First-principles data

## Ba2Ni3Sb2O2 [I4/mmm]
rMS-RPBEl results
remark: doubtful
largest spin moment on one atom: 0.855 μB

## NaMg15C24 [Cm]
DFT (r2SCAN) results
remark: doubtful: the moment doesn't fit the electron count, so bands are partly filled on this k-mesh
largest spin moment on one atom: 0.049 μB

## VSe2 [P63/mmc]
HSE06+D3(BJ) results
largest spin moment on one atom: 1.559 μB

## Br4Cl2MnTl2 [I4/mmm]
hybrid DFT (HSE06) results
largest spin moment on one atom: 3.389 μB

## CrF6K2Na [Fm-3m]
r²SCAN+rVV10 results
largest spin moment on one atom: 2.539 μB

## Mn3NaO6 [C2/m]
hybrid DFT (HSE06) results
largest spin moment on one atom: 2.974 μB

## VS2 [Pa-3], spins parallel
sX-LDA results
largest spin moment on one atom: 2.679 μB

## CuF3 [C2/m], -2.4% biaxial strain in the (001) plane
r²SCAN+SOC results
largest spin moment on one atom: 1.127 μB
largest orbital moment on one atom, in size: 0.067 μB